formula, symmetry, method, result
LaSc4, I4/m, r2SCAN meta-GGA, elastic tensor component C11 68.4 GPa; elastic tensor component C12 30.0 GPa; elastic tensor component C13 35.8 GPa; elastic tensor component C33 65.6 GPa; elastic tensor component C44 38.9 GPa; elastic tensor component C66 25.8 GPa
Ga1 Ni3 Y4, #25, r2SCAN meta-GGA, elastic tensor component C44 34.2 GPa; elastic tensor component C55 23.4 GPa; elastic tensor component C66 41.2 GPa
Ba1 Ge3 O10 Sc2, #11, r2SCAN meta-GGA, elastic tensor component C44 41.3 GPa; elastic tensor component C55 54.5 GPa; elastic tensor component C66 54.0 GPa; elastic tensor component C15 -38.6 GPa; elastic tensor component C25 -2.8 GPa; elastic tensor component C35 -28.4 GPa
Ag2InAsS4, P1, r2SCAN meta-GGA, elastic tensor component C11 46.3 GPa; elastic tensor component C12 29.9 GPa; elastic tensor component C13 24.6 GPa; elastic tensor component C22 61.8 GPa; elastic tensor component C23 34.0 GPa; elastic tensor component C33 78.9 GPa
Ge1 Nb3 S6, #193, r2SCAN meta-GGA, elastic tensor component C11 182 GPa; elastic tensor component C12 48.6 GPa; elastic tensor component C13 22.9 GPa; elastic tensor component C33 100 GPa; elastic tensor component C44 36.0 GPa
As1 Te1 Y2, #194, r2SCAN+rVV10, elastic tensor component C11 127 GPa; elastic tensor component C12 44.1 GPa; elastic tensor component C13 52.7 GPa; elastic tensor component C33 133 GPa; elastic tensor component C44 64.8 GPa
Ca2LaTaN4, Pmn21, r2SCAN meta-GGA, elastic tensor component C11 154 GPa; elastic tensor component C12 104 GPa; elastic tensor component C13 87.6 GPa; elastic tensor component C22 144 GPa; elastic tensor component C23 80.2 GPa; elastic tensor component C33 83.4 GPa
Al1 La2 Rh2, #71, r2SCAN meta-GGA, elastic tensor component C11 135 GPa; elastic tensor component C12 58.6 GPa; elastic tensor component C13 91.1 GPa; elastic tensor component C22 138 GPa; elastic tensor component C23 56.7 GPa; elastic tensor component C33 128 GPa
Ca3 Ga4 Mg2, #12, r2SCAN meta-GGA, elastic tensor component C46 -5.9 GPa
Al1 Sr2 Zn2, #71, r2SCAN meta-GGA, elastic tensor component C44 24.1 GPa; elastic tensor component C55 12.1 GPa; elastic tensor component C66 39.3 GPa
Br3 Cs2 K5 O2, #139, r2SCAN+rVV10, elastic tensor component C11 43.4 GPa; elastic tensor component C12 10.6 GPa; elastic tensor component C13 6.4 GPa; elastic tensor component C33 35.1 GPa; elastic tensor component C44 -0.3 GPa; elastic tensor component C66 13.3 GPa
Ga5 Mg1 Pt1, #123, r2SCAN meta-GGA, elastic tensor component C11 128 GPa; elastic tensor component C12 47.6 GPa; elastic tensor component C13 78.0 GPa; elastic tensor component C33 89.6 GPa; elastic tensor component C44 11.8 GPa; elastic tensor component C66 8.1 GPa
O7 Rh1 Sr3 Ti1, #107, r2SCAN meta-GGA, elastic tensor component C11 278 GPa; elastic tensor component C12 106 GPa; elastic tensor component C13 84.1 GPa; elastic tensor component C33 274 GPa; elastic tensor component C44 74.5 GPa; elastic tensor component C66 83.9 GPa
Nb4 Sc1 Ta1, #2, r2SCAN meta-GGA, elastic tensor component C45 2.3 GPa; elastic tensor component C46 -0.8 GPa; elastic tensor component C56 -9.6 GPa
Al4 Co2 Ga1 Zr1, #139, r2SCAN meta-GGA, elastic tensor component C11 265 GPa; elastic tensor component C12 68.6 GPa; elastic tensor component C13 78.5 GPa; elastic tensor component C33 221 GPa; elastic tensor component C44 99.9 GPa; elastic tensor component C66 123 GPa
GeIrSe, P21/c, r2SCAN meta-GGA, elastic tensor component C44 84.9 GPa; elastic tensor component C55 78.8 GPa; elastic tensor component C66 102 GPa; elastic tensor component C15 7.1 GPa; elastic tensor component C25 -18.1 GPa; elastic tensor component C35 -22.0 GPa
CsCl-type LuCd, #221, r2SCAN meta-GGA, elastic tensor component C11 90.3 GPa; elastic tensor component C12 57.8 GPa; elastic tensor component C44 55.2 GPa
Fe2 La3 O10, #12, r2SCAN+U, elastic tensor component C11 178 GPa; elastic tensor component C12 92.7 GPa; elastic tensor component C13 103 GPa; elastic tensor component C22 232 GPa; elastic tensor component C23 99.7 GPa; elastic tensor component C33 140 GPa
Ag1 Ge2 P4 Si1, #42, r2SCAN meta-GGA, elastic tensor component C11 117 GPa; elastic tensor component C12 48.2 GPa; elastic tensor component C13 43.7 GPa; elastic tensor component C22 156 GPa; elastic tensor component C23 71.7 GPa; elastic tensor component C33 94.3 GPa
stillwellite-type PrGeBO5, P31, r2SCAN meta-GGA, elastic tensor component C15 0.1 GPa
ZnBe3Te4, P-43m, r2SCAN meta-GGA, elastic tensor component C11 92.0 GPa; elastic tensor component C12 39.2 GPa; elastic tensor component C44 45.5 GPa
B2 Ni1 O6 Pt1, #148, r2SCAN+U, elastic tensor component C15 13.9 GPa
In3 Ti7 Zn2, #69, r2SCAN meta-GGA, elastic tensor component C44 81.9 GPa; elastic tensor component C55 12.1 GPa; elastic tensor component C66 82.2 GPa
Ba1 Rb1 S4 V1, #11, r2SCAN+rVV10, elastic tensor component C44 11.1 GPa; elastic tensor component C55 11.7 GPa; elastic tensor component C66 8.8 GPa; elastic tensor component C15 -11.3 GPa; elastic tensor component C25 -0.9 GPa; elastic tensor component C35 0.3 GPa
Hf4 Pd1, #139, r2SCAN meta-GGA, elastic tensor component C11 205 GPa; elastic tensor component C12 62.7 GPa; elastic tensor component C13 102 GPa; elastic tensor component C33 125 GPa; elastic tensor component C44 70.7 GPa; elastic tensor component C66 43.0 GPa
Ag1 Au1 La2 Mg4, #38, r2SCAN meta-GGA, elastic tensor component C44 27.0 GPa; elastic tensor component C55 24.2 GPa; elastic tensor component C66 44.6 GPa
LiRhGa2, Fm-3m, r2SCAN meta-GGA, elastic tensor component C11 141 GPa; elastic tensor component C12 118 GPa; elastic tensor component C44 90.1 GPa
Fe4Pt5Ag, P4/mmm, r2SCAN meta-GGA, elastic tensor component C11 340 GPa; elastic tensor component C12 99.7 GPa; elastic tensor component C13 164 GPa; elastic tensor component C33 274 GPa; elastic tensor component C44 83.6 GPa; elastic tensor component C66 40.7 GPa
Al1 Au2 Te3, #9, r2SCAN+rVV10, elastic tensor component C44 8.0 GPa; elastic tensor component C55 13.0 GPa; elastic tensor component C66 16.3 GPa; elastic tensor component C15 6.5 GPa; elastic tensor component C25 -6.1 GPa; elastic tensor component C35 -2.3 GPa
Cr2 O9 Sr3 Ti1, #5, r2SCAN+U and PBEsol+U, elastic tensor component C11 354 GPa; elastic tensor component C12 107 GPa; elastic tensor component C13 103 GPa; elastic tensor component C22 346 GPa; elastic tensor component C23 102 GPa; elastic tensor component C33 354 GPa
As1 Ru1 Ta1, #62, r2SCAN meta-GGA, elastic tensor component C11 351 GPa; elastic tensor component C12 216 GPa; elastic tensor component C13 169 GPa; elastic tensor component C22 325 GPa; elastic tensor component C23 198 GPa; elastic tensor component C33 425 GPa
BaAg5Ga2, Immm, r2SCAN meta-GGA, elastic tensor component C11 76.1 GPa; elastic tensor component C12 51.8 GPa; elastic tensor component C13 48.4 GPa; elastic tensor component C22 116 GPa; elastic tensor component C23 47.7 GPa; elastic tensor component C33 91.2 GPa